Computed values

monoclinic RbHSO4 (rubidium hydrogen sulphate) [Pc, #7] by r²SCAN -> energy above hull 0.0 meV/atom, cohesive energy 4.15 eV/atom, density 2.91 g/cm³; vs experimental value: RbHSO4 (P21/c): density 2.892 g/cm³ (289 K)